Simulation summary

tetragonal LaOF [No. 129] | r2SCAN with independent particles and HSE06's gap, at long wavelengths | long-wavelength birefringence in the independent-particle approximation 0.043 | independent-particle refractive index in the long-wavelength limit 1.80
Nd3NS3 [No. 62] | r2SCAN with independent particles and HSE06's gap, at long wavelengths | long-wavelength birefringence in the independent-particle approximation 0.012 | independent-particle refractive index in the long-wavelength limit 2.57
Sb3AsS6 [Pmc21] | r2SCAN with independent particles and HSE06's gap, at long wavelengths | long-wavelength birefringence in the independent-particle approximation 0.688 | independent-particle refractive index in the long-wavelength limit 3.62